| compound | space group | system | method | remark | result |
|---|---|---|---|---|---|
| O3-potassium chromite | - | (10-14) facet | r2SCAN+U | - | surface ionization energy 2.83 eV |
| Mg5ZnO6 | C2/m | (10-1) facet, Mg5ZnO6-terminated, with Mg5ZnO6 beneath, from the bulk band edges | HSE06 | - | surface ionization energy 5.91 eV |
| CdGa4As4S | R3m | (01-120) facet, CdGa4As4-terminated, with S beneath, from the bulk band edges | r2SCAN | - | surface ionization energy 5.15 eV |
| InGaNAs | Cm | (010) facet, film 3.7 angstroms in thickness | HSE06 | - | surface ionization energy 5.71 eV |
| IrIn2BiO8 | Cmmm | (010) facet, film 10.4 angstroms in thickness | HSE06 | not the ground state | surface ionization energy 7.12 eV |
| ordered HfS1.5Te0.5 | Pm | isolated sheet, 1-layer slab | HISS+SOC | doubtful: this k-mesh is coarse for a metal | surface ionization energy 5.54 eV |
| Nd3ReO7 | Cmcm | (110) facet, O-terminated, with O and Nd beneath, from the bulk band edges | HSE06 | 4f levels left out | surface ionization energy 3.23 eV |
| Ca2LaAuF8 | I4/mmm | (112) facet | r2SCAN | - | surface ionization energy 5.70 eV |
| In2ZrF6 | C2/m | (001) facet, In-terminated, with 2 F beneath, from the bulk band edges | HSE06 | - | surface ionization energy 5.53 eV |
| chalcopyrite magnesium germanium arsenide | - | (110) facet, As-terminated, with MgGe beneath, from the bulk band edges | r2SCAN | - | surface ionization energy 5.21 eV |
| KZn(BH4)Cl2 | P21/m | (10-1) facet, Cl-terminated, with H and ZnBH2 beneath, from the bulk band edges | HSE06 | - | surface ionization energy 9.00 eV |
| CsSrBi | P4/nmm | (100) facet, film 11.4 angstroms in thickness | PBEsol | - | surface ionization energy 2.89 eV |
| CsNaTe | P4/nmm | (001) facet | r2SCAN+rVV10 | - | surface ionization energy 3.05 eV |
| ordered Sr0.5Ca1.5Sn | Pmc21 | (001) facet, Ca-terminated, with Ca and Sn beneath, from the bulk band edges | r2SCAN | - | surface ionization energy 2.64 eV |
| BaGe2P2 | P42mc | (100) facet, terminated by a half-occupied layer of Ba, with Ge beneath, from the bulk band edges | r2SCAN | - | surface ionization energy 2.25 eV |
| Co2Sn3Te3 | R-3 | (11-20) surface, ending in Te over Sn3Te2, from the bulk band edges | HSE06 | - | surface ionization energy 4.85 eV |
| Rb2Se5 | P212121 | (001) facet, Se-terminated, with RbSe beneath, from the bulk band edges | HSE06 | - | surface ionization energy 5.03 eV |
| ordered FeSe1.5S0.5 | Pm | (110) facet, SeS-terminated, with 2 Fe beneath, from the bulk band edges | HSE06 | - | surface ionization energy 5.43 eV |
| potassium niobate | Amm2 | (100) facet, terminated by a half-occupied layer of KO, with NbO2 beneath, from the bulk band edges | HSE06 | - | surface ionization energy 5.66 eV |
| NbVO4 | C2/m | (010) surface, ending in half a plane of NbVO4 over NbVO4, from the bulk band edges | r2SCAN+U | - | surface ionization energy 5.01 eV |
| Y2MnCrO6 | P21/c | (010) surface, ending in 2 O over Y, pattern: 2 of 2 that end so, from the bulk band edges | HSE06 | - | surface ionization energy 5.96 eV |
| Hf4Se5Te3 | Pm | sheet, 1 layer | N12-SX | doubtful: this k-mesh is coarse for a metal | surface ionization energy 5.16 eV |
| V3PO7 | - | (11-20)-oriented film, about 8 Å thick, orientation given in the ordered crystal's axes, with titanium in place of the outermost vanadium | HSE06 | - | ionization energy 6.92 eV |
| ordered Cd0.25Zn0.75Te | I-42m | (102) facet | r2SCAN | - | surface ionization energy 5.44 eV |
| manganese(III) fluoride | C2/c | (100) facet, terminated by a half-occupied layer of F, with F and Mn beneath, from the bulk band edges | HSE06 | - | surface ionization energy 9.12 eV |
| ordered Sn0.25Ge0.75O2 | Immm | (011) facet, terminated by 2 O, with SnGe beneath, from the bulk band edges | HSE06 | - | surface ionization energy 9.27 eV |
| Ba4YSbO8 | Cmmm | (010) facet, O-terminated, with Ba2O beneath, from the bulk band edges | HSE06 | - | surface ionization energy 4.56 eV |
| ordered WSe1.5Te0.5 | - | sulfur-on-selenium substitution (SSe) (site 1 of 3) in a sheet, x_S = 5.56% | HSE03 | doubtful: the result may owe much to the strain of another method's geometry | ionization energy 5.34 eV |
| MgCd3S2Te2 | Cm | (010) surface, 10.9 Å film | PBEsol | - | surface ionization energy 5.64 eV |
| bismuth phosphate | C2/c | (010) facet | r2SCAN | - | surface ionization energy 6.37 eV |
| ordered Hg0.5Cd0.5Te | Pmn21 | (010) facet, HgTe-terminated, with HgTe beneath, from the bulk band edges | r2SCAN+rVV10 | - | surface ionization energy 5.20 eV |
| Pb3SnS4 | P21/m | (010) facet, film 10.3 angstroms in thickness | LDA | - | surface ionization energy 4.85 eV |